Computed values

r²SCAN+rVV10 predicts that Au1 Br6 Tl1 [P$\bar{1}$] has a mean Tl Bader volume of 21.7 Å3, a mean Au Bader volume of 23.9 Å3 and a mean Br Bader volume of 34.8 Å3.
r²SCAN+rVV10 gives Ag1 Sc1 Sr1 Te3 [C2/m] a nearest-neighbour bond length d(Ag–Te) of 2.80 Å, a nearest-neighbour bond length d(Sc–Te) of 2.93 Å and a nearest-neighbour bond length d(Sr–Te) of 3.25 Å.
HSE06 + spin-orbit coupling predicts that Ge3 La2 Zn6 [P$\bar{6}$2m] has a σ/τ (undoped, 300 K) of 48 ×10¹⁸ per Ω m s, a σ/τ (undoped, 600 K) of 50 ×10¹⁸ per Ω m s and a σ/τ (undoped, 900 K) of 56 ×10¹⁸ per Ω m s.
r2SCAN meta-GGA predicts that Ca2 Pd4 Sb3 Zn1 [P$\bar{4}$m2] has a wavelength of the reflectance dip of 420 nm and a minimum reflectance of the dip of 30 %.
r2SCAN meta-GGA gives Ba2 O10 Ta2 Te1 [Pbca] an elastic stiffness C44 of 35.4 GPa, an elastic stiffness C55 of 72.3 GPa and an elastic stiffness C66 of 41.8 GPa.
HSE06+D3 predicts that Ga1 In1 N2 [I$\bar{4}$2d] (remark: with a line 72% as strong at 522 cm⁻¹) has a wavenumber of the most intense Raman band calculated with HSE06 of 618 cm⁻¹.
r²SCAN+U gives Ba4 Cu5 O14 Pd1 Y2 [Fmmm] a transport spin polarization P$_{t}$ of 60 %.
r²SCAN+D4 gives HfTe6 [C2/m] a bulk modulus of 21 GPa.
r²SCAN+rVV10 predicts that Au1 Cu2 F8 [P$\bar{1}$] has a log-log slope of magnetic moment versus volume of 0.18 and a K of 40.2 GPa.
r2SCAN meta-GGA gives hexagonal Y$_{2}$Fe$_{17}$ [P6$_{3}$/mmc] a V/N of 13.8 Å³ per atom.
r2SCAN meta-GGA predicts that V$_\text{Mn}^{0}$ in B4 Mn3 [Immm] (2a position, fractional coordinates 0, 0, 0, manganese-rich environment) has an unrelaxed formation energy E$_{f}$ of 2.29 eV and a change in total magnetic moment of -3.7 Bohr magnetons.
r2SCAN meta-GGA predicts that YHfN2 [Fd-3m] has a minimum plasma energy over polarizations of 5.73 eV, a ratio of the second-largest to the largest principal plasma energy of 1, a flat-surface solar absorptance of 26 %, a T$_{vis}$ (daylight, 10 nm thick film) of 89 %, a LSPR quality factor −ε′/ε″ (λ = 633 nm) of 5.45 and a reflectivity at 633 nm of 88 %.
r²SCAN+D3(BJ) gives C4H12Br6O4Ta2 [P-1] (at 1.5 GPa) a longest O bond length in the first coordination shell of 1.448 Å and a volume change of -8.903 %.
HSE06 hybrid DFT predicts that interstitial arsenic diffusion in lanthanum sesquioxide (hexagonal, q = +3) (remark: The lowest form's or the saddle's largest moves, in the smaller cell and then in HSE06, add up to over 0.8 Å, so HSE06's value is less sure; In earlier runs, with structures that HSE06 relaxed itself, its barrier was 1.93 eV, so r2SCAN's may not suit this or the later methods; this method missed its lab check) has a diffusion barrier in the (0 0 1) plane of 2.39 eV.
r2SCAN meta-GGA gives La3YGe2C [Immm] a V/N of 27.5 Å³ per atom.
r2SCAN meta-GGA gives CrMnFeAl [R3m] a Weiss constant θ of -1900 K.
r2SCAN meta-GGA gives PbRuTeO6 [P312] an electron DOS effective mass of 15 m₀, a CB effective density of states at room temperature of 1.4e+21 per cm³, a ΔE to next CB (same spin) of 0.01 eV, a hole effective mass m$_{p}$* of 2.5 m₀, a m$_{h}$* (DOS) of 4.9 m₀ and a N$_{V}$ (300 K) of 2.7e+20 per cm³.
r²SCAN+SOC predicts that V$_\text{Si}^{0}$ (site 8 of 8) in C1 Ge1 Si2 [Pm] (supercell size: 32 atoms) has a DOS near E$_{F}$ (about ±0.4 eV) of 0.138 states/eV per atom.
r2SCAN meta-GGA gives Ca1 Co1 Te4 Zn2 [R$\bar{3}$m] a ρ of 5.71 g/cm3, a decomposition energy (negative if stable) of 238 meV/atom, a cohesive energy of the solid of 2.91 eV atom⁻¹ and a DOS at E$_{F}$ of 0.21 per eV per atom.
r2SCAN meta-GGA gives La2Ru2B2C [C2/m] a bulk modulus of 112 GPa.
r2SCAN meta-GGA gives PaFeAl2 [Cmcm] a calculated VBM–CBM gap of 0.00 eV.
r²SCAN+rVV10 predicts that Br4 I2 Os1 Rb2 [Fmmm] has an electron effective mass along the a axis of 1.6 m₀ and an electron mass parallel to the b-axis of 1.9 m₀.
r2SCAN meta-GGA gives Ge1 Mn2 [P6$_{3}$/mmc] an absorption length at 30.4 nm (TDDFT) of 31.3 nm, an absorption length at 58.4 nm (TDDFT) of 16.9 nm, a TD-DFT reflectivity R at λ = 30.4 nm of 0.22 % and a TD-DFT reflectivity R at λ = 58.4 nm of 8.4 %.
r2SCAN meta-GGA predicts that Nd3 O7 Sb1 [Cmcm] has a Pugh's ductility index (B/G) of 1.79, a longitudinal sound velocity of 5.94 km s⁻¹, a transverse acoustic velocity of 3.37 km s⁻¹, a v$_{m}$ of 3.74 km s⁻¹, a θ$_{D}$ of 458 K and an amorphous limit of the lattice thermal conductivity of 1.2 W/m·K.